Simulation summary

PBEsol run on copper arsenide Cu4As (space group I4/m, tetragonal), uniaxial [110] strain of +1.2% finished: volume = 12.3 Å³/atom
SevenNet-l3i5+D3(BJ) (machine-learned potential) run on In4AlPAs4 (space group Cm, monoclinic), +1% isotropic strain within the (001) plane finished: volume = 27.0 Å³/atom
r2SCAN+rVV10 run on W3MoTe6Se2 (space group P-6m2) finished: shear modulus = 33.3 GPa, Young's modulus = 79.3 GPa, Poisson ratio = 0.19, density = 8.94 g/cm³, hydrostatic bulk modulus = 35.3 GPa, universal anisotropy index = 2.6
r2SCAN+rVV10 run on Ag4SiTe5 (space group I4, tetragonal) finished: wavelength (dip in reflectance) = 500 nm, reflectance (dip in reflectance) = 33 %
r²SCAN run on niobium nitride Nb12N13 (space group P6_3/m, hexagonal) finished: shear modulus = 171 GPa, Young's modulus = 432 GPa
r²SCAN run on BaMgAgAl2 intermetallic (space group Imm2, orthorhombic) finished: mean Bader charge (Ba) = 1.19 e, mean Bader charge (Mg) = 1.38 e, mean Bader charge (Ag) = -1.52 e, mean Bader charge (Al) = -0.53 e
r²SCAN run on bismuth zinc iridium oxide BiZn2IrO8 (space group Cmmm, orthorhombic) finished: interband ε2 (3 eV) = 7.3, interband ε2 (5 eV) = 3.1
r²SCAN run on TaNiIrZn intermetallic (space group I-4m2, tetragonal) finished: absorption of a small sphere in water (400 to 700 nm) = 10 μm²/μm³, absorption of a small sphere in water (700 to 1350 nm) = 3.3 μm²/μm³
MACE-MPA-0 (machine-learned potential) run on NpOS (space group P4/nmm, tetragonal) finished: formation energy = -2.34 eV/atom
r²SCAN run on CuAl3P2Se2 (space group P-4m2, tetragonal) finished: thermal expansion at 300 K (a) = 4.1 ppm/K, thermal expansion at 300 K (b) = 4.1 ppm/K, thermal expansion at 300 K (c) = 9.3 ppm/K
r²SCAN run on MgAg4Au5 (space group P4/mmm) finished: resistivity times mean free path along worst axis = 11.8 ×10⁻¹⁶ Ω m²
r2SCAN+rVV10 run on niobium iodide NbI5 (space group P-1, triclinic) finished: electrons per atom (filled shells, Nb 4d) = 3.9, electrons per atom (filled shells, I 5p) = 5.1, band centre from the valence band top (filled shells, I 5p) = -1.96 eV
r²SCAN run on Ag3AuIn2 intermetallic (space group Cmmm, orthorhombic) finished: width of hyperbolic range = 0.00 eV, mean interband ε2 from 800 to 2500 nm = 30
r²SCAN run on calcium palladium silicide Ca2PdSi2 (space group P4/mbm, tetragonal) finished: reflectance (450 nm) = 59 %, reflectance (550 nm) = 51 %, reflectance (633 nm) = 47 %, reflectance (650 nm) = 47 %
r2SCAN+rVV10 run on K2Ni2Se5 (space group C2/c) finished: nearest neighbours (Ni–Se) = 2.30 Å, nearest neighbours (K–Se) = 3.24 Å
r2SCAN+U run on orthorhombic LaTiO3 finished: magnetic moment = 0.00 μB/atom [measured: LaTiO3 (phase not stated): saturation moment per atom = 0.0014 μB (4.2 K, weak ferromagnet)]
r2SCAN with HSE06 band edges run on ErS on Si(110) (remark: this method failed its lab check; 4f levels left out) finished: electron barrier = 0.80 eV, hole barrier = 0.32 eV
HSE06 run on tantalum niobium sulfide TaNb4S8 (space group P6_3/mmc, hexagonal) finished: sizes of the largest moments within atomic spheres (Ta) = 0.53 μB
r2SCAN with HSE06 band edges run on TiB on top of 3C-SiC(110) (remark: this method failed its lab check) finished: electron barrier = -0.03 eV, hole barrier = 2.25 eV
r2SCAN + SOC run on magnesium indium fluoride MgInF5 (space group C2/c, monoclinic), valence-band holes (remark: The holes are so heavy that they may hop rather than move in bands, which the calculation assumes) finished: highest power factor over relaxation time (300 K) = 13 ×10¹⁰ W/(m K² s), highest power factor over relaxation time (600 K) = 15 ×10¹⁰ W/(m K² s), highest power factor over relaxation time (900 K) = 15 ×10¹⁰ W/(m K² s)
r²SCAN run on Ni2PdCu intermetallic (space group P4/mmm, tetragonal) (remark: metallic, and in good metals electrons carry most of the heat) finished: bulk over shear modulus = 2.52, longitudinal sound speed = 5.37 km/s, transverse sound speed = 2.74 km/s, mean sound speed = 3.07 km/s, Debye temperature = 399 K, minimum lattice thermal conductivity = 1.2 W/(m K)
r2SCAN+U run on SrMn3(BO3)4 (space group C2, monoclinic) finished: magnetisation = 0.64 T
HSE06 run on barium yttrium manganese telluride Ba2YMnTe5 (space group Cmc2_1, orthorhombic) finished: calculated gap of one spin = 1.86 eV
r²SCAN run on lanthanum aluminum fluoride LaAlF6 (space group R-3m, rhombohedral) finished: distance to the next valence band = 0.53 eV